Calculated properties

Calculations on PdNa2H6 [Fm-3m, #225] with r²SCAN yield a unit cell volume (36 atoms) of 383.8 Å³ and a volume per atom of 10.66 Å³.
With r²SCAN, we obtain for NbW5Mo2 [I4/mmm] a unit cell volume of 257.0 Å³ and a number of atoms in the cell of 16.
With RPBE, we obtain for SnMgAs2 [R3m, #160] a unit-cell volume (hexagonal axes) of 362.5 Å³ and a number of atoms in the cell of 12.
With GGA-PBE, we obtain for Li4CTe6O [P-62m, #189] a volume of the unit cell of 283.6 Å³ and a number of atoms in the cell of 12.
With MACE-MPA-0 (machine-learned potential), we obtain for Li3Si [Immm, #71] a volume of the unit cell (8 atoms) of 119.2 Å³.
With SCAN, we obtain for ZnPbMgSe3 [P3m1, #156] a conventional cell volume of 169.7 Å³, a number of atoms in the cell of 6 and a volume per atom of 28.29 Å³.
Calculations on SnPt2Sb [P-6m2, #187] with r²SCAN yield a unit cell volume (4 atoms) of 82.16 Å³.
With GGA-PBEsol, we obtain for PbLi2GeS4 [C2/m, #12] a volume of the unit cell (Z = 2) of 303.1 Å³.